Simulation summary

Formula & Symmetry & Theory & Film's extinction coefficient k at 193 nm & Film's refractive index n at 193 nm \\
\hline
triclinic BiCdAs & No. 1 & r2SCAN, with independent particles & 1.95 & 0.83 \\